First-principles data

Crystal	Symmetry	Theory	Remark	Result
K8As2Se	Immm, no. 71	r²SCAN+rVV10 shifted to the HSE06 gap	-	calculated energy difference ΔE (absorption onset minus band gap) 0.20 eV; photon energy at which the direct absorption coefficient reaches 10 μm⁻¹ 2.23 eV; α_direct at λ = 589 nm 7.9 per μm; ideal PCE at 0.5 μm absorber thickness (direct transitions only) 27.8 %
MgRuAl	Pmmm	SCAN	-	near-Fermi-level density of states (DOS, window half-width ≈ 0.2 eV) 0.329 states/eV per atom; Fermi-surface average of vF 7.406 10⁵ m/s; DOS spin polarization near EF 4.09 %; largest local spin magnetic moment μ_spin 0.350 μ_B
La8Si5ON14	P-1	DFT-HSE06	-	calculated direct band gap 3.40 eV; calculated band-gap energy (incl. SOC) 3.40 eV
amorphous Zr67N33	-	DFT-r2SCAN	a learned potential made the glass; some cells are partly ordered; this method failed its lab check	thermal conductivity κ at 100 K 1.45 W/(m K); thermal conductivity κ at 150 K 2.05 W/(m K); thermal conductivity κ at 200 K 2.61 W/(m K); thermal conductivity κ at 250 K 3.15 W/(m K); thermal conductivity κ at 400 K 4.74 W/(m K); thermal conductivity κ at 500 K 5.79 W/(m K)